Formula & Space group & System & Functional & Isomer shift (IS) at the Np site relative to NpAl$_{2}$ [mm/s] \\
\hline
tetragonal Na$_{3}$NpF$_{8}$ & I4/mmm & 237Np nuclear gamma resonance (NGR) spectrum & r2SCAN & -36 \\
orthorhombic CsCuNpS$_{3}$ & Cmcm & 237Np nuclear gamma resonance (NGR) spectrum & r2SCAN+rVV10 & 0.00 \\
Na3LaNp2Te6 & C2/m & 237Np Mössbauer spectrum & r2SCAN+rVV10 & 24 \\
monoclinic Rb$_{3}$Pb$_{2}$NpSe$_{6}$ & C2/m & 237Np nuclear gamma resonance (NGR) spectrum & r2SCAN+rVV10 & -6 \\
monoclinic In$_{2}$NpBr$_{4}$F$_{2}$ & C2/m & 237Np nuclear gamma resonance (NGR) spectrum & r2SCAN+rVV10 & -5 \\